Calculated properties

PBEsol gives scheelite-type LuVO4 (space group I41/a) a cell volume V (Z = 4) of 269.2 Å³ and a volume per atom of 11.21 Å³.
SevenNet-0 (machine-learned potential) predicts that AuSe (space group I4/m) has a conventional cell volume of 442.2 Å³ and a number of formula units Z of 8.
r²SCAN+rVV10 predicts that C12H28Cs2MgN12O22 (space group P-1, No. 2) has a unit cell volume (Z = 1) of 738.4 Å³ and a volume per atom of 9.590 Å³.
MACE-MPA-0 (machine-learned potential) predicts that KNaCdO2 (space group C2/m, No. 12) has a volume of the conventional unit cell of 360.3 Å³ and a number of formula units Z of 4.
PBEsol gives Ti2PtNiSi4 (space group Pm, No. 6) a volume of the unit cell of 116.1 Å³ and a number of atoms in the cell of 8.
r2SCAN gives CdBeTe2 (space group I-42d) a unit cell volume of 450.9 Å³ and a number of atoms in the cell of 16.
r2SCAN predicts that AgBiS2 (space group Fd-3m) has a cell volume V of 1431 Å³, a number of formula units Z of 16 and a volume per atom of 22.36 Å³.
LDA gives Si3GeP4Br4 (space group C2, No. 5) (remark: doubtful: it relaxed to a cell whose proportions differ from the given one's by over 8%) a volume of the conventional unit cell of 581.0 Å³ and a number of atoms in the cell of 24.
r2SCAN gives HfTi3Bi2As2 (space group P3m1, No. 156) a volume of the conventional unit cell of 164.4 Å³ and a number of atoms in the cell of 8.
PET-OMat-S (machine-learned potential) gives CaNi2Si (space group P6_3/mmc, No. 194) a volume of the unit cell (Z = 2) of 134.8 Å³.
r2SCAN predicts that YGa3N4 (space group Cmmm) has a unit cell volume of 172.4 Å³ and a number of formula units Z of 2.
r²SCAN+U predicts that Cu3O2(BO3) (space group P21/c) has a cell volume of 360.0 Å³ and a number of atoms in the cell of 36.
vdW-DF2 gives YFe3 (space group R-3m, No. 166) a unit-cell volume (hexagonal axes) of 582.5 Å³, a number of atoms in the cell of 36 and a volume per atom of 16.18 Å³.
SevenNet-l3i5+D3(BJ) (machine-learned potential) gives wurtzite AlN (space group P63mc) a conventional cell volume of 41.63 Å³ and a number of atoms in the cell of 4.
PBEsol gives LiZn (space group Pm-3m, No. 221) a cell volume V of 27.99 Å³ and a number of formula units Z of 1.
PBE+D3(BJ) predicts that ordered Ta0.25Nb0.75Te2 (space group P3m1, No. 156) has a unit-cell volume of 299.0 Å³ and a number of atoms in the cell of 12.
r2SCAN gives CsAsTeO6 (space group P312, No. 149) a conventional cell volume of 150.6 Å³ and a number of atoms in the cell of 9.
PET-OMat-S (machine-learned potential) predicts that Ti2MnSn (space group Fm-3m, No. 225) has a unit-cell volume of 265.6 Å³ and a number of atoms in the cell of 16.
r2SCAN gives BaCd5 (space group P6/mmm, No. 191) a unit cell volume of 158.2 Å³ and a number of atoms in the cell of 6.
r2SCAN gives Co2NiPt2 (space group Amm2) a unit cell volume (20 atoms) of 256.0 Å³.
r2SCAN predicts that Ge3SnSi4 (space group Cm) has a unit-cell volume of 361.1 Å³ and a number of formula units Z of 2.
PBEsol gives Y3Hg2In (space group P4/mmm, No. 123) a unit cell volume (6 atoms) of 149.7 Å³.
PET-OMAD-S (machine-learned potential) predicts that CdSc2Se4 (space group I-4) has a cell volume V (14 atoms) of 403.1 Å³.
HSE06 gives SnGe4Si3 (space group I-42m) a conventional cell volume of 367.2 Å³ and a number of formula units Z of 2.